Simulation summary

We ran DFT-r2SCAN on ZnPt$_{2}$O$_{6}$ [P$\bar{3}$1m, trigonal] and found that its states at the Fermi level is 0.32 per eV per atom.
We ran DFT-r2SCAN on Y4CPSe2 [P2/m] and found that its states at the Fermi level is 0.23 per eV per atom.
When Ba8NiPdAu2 [P2/m] is calculated with DFT-r2SCAN, the states at the Fermi level is 0.55 per eV per atom.
We ran DFT-r2SCAN on BaAuGa [P$\bar{6}$m2, hexagonal] and found that its states at the Fermi level is 0.43 per eV per atom.
We ran DFT-r2SCAN on RhIr$_{5}$ [P4/mmm, tetragonal] and found that its states at the Fermi level is 0.90 per eV per atom.
We ran DFT-r2SCAN on CaAu$_{2}$Ga$_{2}$ [P4/nmm, tetragonal] and found that its states at the Fermi level is 0.36 per eV per atom.
We ran r2SCAN+rVV10 on Ba$_{2}$Au$_{3}$InBi$_{4}$ [P$\bar{4}$m2, tetragonal] and found that its states at the Fermi level is 0.29 per eV per atom.
When Zr$_{3}$Pd$_{2}$Zn [P4mm, tetragonal] is calculated with DFT-r2SCAN, the states at the Fermi level is 0.60 per eV per atom.
When LaFeIn$_{5}$ [P4/mmm, tetragonal] is calculated with DFT-r2SCAN, the states at the Fermi level is 0.35 per eV per atom.
We ran DFT-r2SCAN on Ca3Ga3Al [C2/m] and found that its states at the Fermi level is 0.50 per eV per atom.
We ran DFT-r2SCAN on ScV$_{4}$Mn$_{5}$ [P4/mmm, tetragonal] and found that its states at the Fermi level is 0.77 per eV per atom.
We ran DFT-r2SCAN on Mg$_{5}$MnAg$_{6}$ [Immm, orthorhombic] and found that its states at the Fermi level is 0.30 per eV per atom.
When La6CSe3S2 [C2/m] is calculated with r2SCAN+rVV10, the states at the Fermi level is 0.40 per eV per atom.
When Nb$_{11}$W$_{5}$ [Pm$\bar{3}$m, cubic] is calculated with DFT-r2SCAN, the states at the Fermi level is 1.00 per eV per atom.
We ran DFT-r2SCAN on La$_{2}$Mg$_{3}$Ni$_{2}$Al [Cm, monoclinic] and found that its states at the Fermi level is 0.43 per eV per atom.
We ran DFT-r2SCAN on CaZn$_{3}$Ga$_{2}$ [Immm, orthorhombic] and found that its states at the Fermi level is 0.24 per eV per atom.
We ran DFT-r2SCAN on CaEuAu2In4 [Amm2] and found that its states at the Fermi level is 0.37 per eV per atom.
We ran DFT-r2SCAN on BaMg$_{9}$Ga$_{2}$ [I4$_{1}$/amd, tetragonal] and found that its states at the Fermi level is 0.40 per eV per atom.
When Ce$_{5}$Th$_{3}$N$_{8}$ [R$\bar{3}$m, rhombohedral] is calculated with DFT-r2SCAN, the states at the Fermi level is 0.75 per eV per atom.
When ordered Ag$_{2}$Te$_{0.5}$Se$_{0.5}$ [Amm2, orthorhombic] is calculated with DFT-r2SCAN, the states at the Fermi level is 0.012 per eV per atom.
When MnCo$_{8}$ [I4/mmm, tetragonal] is calculated with DFT-r2SCAN, the states at the Fermi level is 0.59 per eV per atom.
We ran DFT-r2SCAN on Mg$_{2}$CoB$_{6}$ [Pbam, orthorhombic] and found that its states at the Fermi level is 0.18 per eV per atom.
We ran DFT-r2SCAN on Ca$_{2}$PdSn$_{3}$ [Cm, monoclinic] and found that its states at the Fermi level is 0.35 per eV per atom.
When Sr$_{2}$AuAs [Amm2, orthorhombic] is calculated with r2SCAN+rVV10, the states at the Fermi level is 0.076 per eV per atom.